Formula	Symmetry	Functional	Result
AgSbO$_2$	R$\bar{3}$m, No. 166	r2SCAN+D3(BJ)	volume of the unit cell (hexagonal axes, 12 atoms) 182.0 Å³
GeOSe	P2$_1$3, No. 198	PBE	volume of the unit cell (Z = 4) 188.0 Å³
AlNbO$_4$	I4$_1$md, No. 109	HSE06	conventional cell volume (Z = 4) 245.8 Å³
TeAsCl	P3m1, No. 156	r2SCAN+D3(BJ)	volume of the conventional unit cell (3 atoms) 80.03 Å³
AgAl3	I4/mmm	PBEsol	unit cell volume (Z = 2) 131.6 Å³; volume per atom 16.44 Å³
MgSnO$_2$	Imma, No. 74	PBE+D3(BJ)	unit cell volume (Z = 4) 262.5 Å³
Ti$_6$CN$_5$	P$\bar{3}$m1, No. 164	mBEEF	unit cell volume (Z = 1) 114.5 Å³; volume per atom 9.538 Å³
Li$_2$PbGeSe$_2$S$_2$	Fmm2, No. 42	PET-OMAD-S (machine-learned potential)	cell volume V 689.5 Å³; number of atoms in the cell 32
Sn$_6$B$_3$O$_9$Br$_2$Cl	R3, No. 146	SevenNet-0 (machine-learned potential)	volume of the conventional unit cell (hexagonal axes, 63 atoms) 1247 Å³; volume per atom 19.80 Å³
Ti$_7$VC$_4$	R3m, No. 160	PBEsol	unit cell volume (hexagonal axes) 457.9 Å³; number of atoms in the cell 36
BiCuTeO$_6$	P4$_2$nm, No. 102	r2SCAN+U	unit cell volume (Z = 2) 222.3 Å³
C$_4$BiSbO$_6$	Cm, No. 8	MACE-MPA-0+D3(BJ) (machine-learned potential)	cell volume (Z = 2) 348.7 Å³
Zr$_3$TiMo$_4$Ge$_4$	Pm, No. 6	r²SCAN	unit cell volume 205.0 Å³; number of formula units Z 1
CdHgZn$_4$S$_4$Se$_2$	Cm, No. 8	SevenNet-l3i5 (machine-learned potential)	volume of the conventional unit cell 557.2 Å³; number of formula units Z 2
Ga4SeS3	Cm	LDA	cell volume V (16 atoms) 343.7 Å³
Mn$_3$SbBi	R$\bar{3}$m, No. 166	PBE	unit cell volume (hexagonal axes, Z = 6) 559.2 Å³; volume per atom 18.64 Å³
Sc$_4$GaB$_3$O$_{12}$	P$\bar{1}$, No. 2	r²SCAN	unit-cell volume 230.5 Å³; number of formula units Z 1
Mg$_2$Hg$_4$Se$_3$Te$_3$	P3m1, No. 156	PBEsol	unit cell volume 372.7 Å³; number of atoms in the cell 12
MgLi$_2$SiSTe$_3$	Cm, No. 8	PBEsol	cell volume 429.9 Å³; number of formula units Z 2; volume per atom 26.87 Å³
H$_2$TaNbO$_6$	R3, No. 146	MACE-MPA-0 (machine-learned potential)	cell volume V (hexagonal axes) 278.9 Å³; number of formula units Z 3; volume per atom 9.295 Å³
CoNi$_4$Al$_5$	C2/m, No. 12	PET-OMat-S (machine-learned potential)	unit cell volume (20 atoms) 239.1 Å³
Ca$_2$CuO$_3$	Immm, No. 71	MACE-MPA-0 (machine-learned potential)	volume of the conventional unit cell (Z = 2) 154.9 Å³; volume per atom 12.90 Å³
UNiSi	Pnma, No. 62	r²SCAN	unit cell volume 188.5 Å³; number of formula units Z 4
FeAl	Imma, No. 74	r²SCAN	unit-cell volume 101.8 Å³; number of formula units Z 4; volume per atom 12.72 Å³